Simulation summary

GGA-PBEsol predicts that BaPbTi<sub>2</sub>O<sub>6</sub> (Fm-3m) has a calculated bandgap energy of 1.82 eV.
r2SCAN meta-GGA gives Ga<sub>2</sub>GeO<sub>5</sub> (C2/c) a magnetic moment per atom of 0.00 μ_B/atom.
r2SCAN meta-GGA predicts that KTe (P6<sub>3</sub>/mmc) has an E<sub>f</sub> of -1.02 eV atom⁻¹.
r²SCAN+U predicts that Ca<sub>4</sub>MnO<sub>5</sub> (R-3m) has a density ρ of 3.73 g/cm³.
WC predicts that TiRuAl<sub>2</sub> (F-43m) has a calculated bandgap energy of 0.46 eV.
GW (G0W0@PBE) gives wurtzite AlN (P63mc) (at 10 GPa) a calculated direct gap E<sub>g</sub>,dir of 6.244 eV. As measured, AlN (2H, P63mc) at ambient pressure has a band gap of 6.2 eV (direct).
HSE06 hybrid DFT predicts that Cs<sub>2</sub>Pt<sub>3</sub>Po<sub>4</sub> (C2/m) has a calculated direct band gap of 1.13 eV.
an independent-particle absorption spectrum (r²SCAN+rVV10, shifted to HSE06's gap) predicts that K<sub>4</sub>ZnP<sub>2</sub> (R-3m) has a birefringence Δn at 589 nm of 0.752, a RI at 589 nm of 2.53 and a calculated absorption onset relative to the band gap of 0.79 eV.
r²SCAN+rVV10 predicts that K3Te2Se (P-62m) has a density ρ of 3.19 g/cm³, a ΔE vs. competing phases of 29 meV/atom and an energy of cohesion of 2.77 eV atom⁻¹.
GGA-PBEsol gives fluorite-type PtSn<sub>2</sub> a calculated bandgap energy of 0.00 eV.
r2SCAN meta-GGA predicts that CuBr (Fm-3m) has a density ρ of 6.21 g/cm³ and an energy of cohesion of 2.79 eV atom⁻¹. Measurements on CuBr (F-43m) find a density of 5 g/cm³ and a cohesive energy of 557 kJ/mol (heats of formation).
HSE06 hybrid DFT gives BiB<sub>2</sub>O<sub>3</sub>F<sub>3</sub> (R3) a magnetic moment per atom of 0.00 μ_B/atom.